Q: What does DFT (r2SCAN) give for the cesium copper phosphide Cs2CuP (Cmcm, no. 63)?
A: The computed energy band gap is 1.08 eV.